DFT results

## zinc-blende BeSe
r²SCAN results
unit cell volume: 138.2 Å³
number of formula units Z: 4

## In3AlP2As2 (R3m)
SevenNet-l3i5 (machine-learned potential) results
unit cell volume (hexagonal axes): 634.0 Å³
number of formula units Z: 3